{"compound": "MoW", "space_group": "P4/nmm", "method": "r2SCAN", "volume of the unit cell [Å³]": 63.07, "number of formula units Z": 2}
{"compound": "YSc6InN8", "space_group": "C2/m", "method": "PBEsol", "unit cell volume [Å³]": 377.2, "number of formula units Z": 2}